formula; symmetry; theory; resistivity times mean free path along worst axis [×10⁻¹⁶ Ω m²]
Tl3Se2S; Immm; r2SCAN+rVV10; 27.5